DFT results

According to phonons alone in r2SCAN, at 300 K, TlPd5Se (P4/mmm) has a mean free path of electrons at 300 K in r2SCAN of 8.1 nm.

According to phonons alone in r2SCAN, at 300 K, Li2PdPtH2 (P4/mmm) has a mean free path of electrons at 300 K in r2SCAN of 31.1 nm.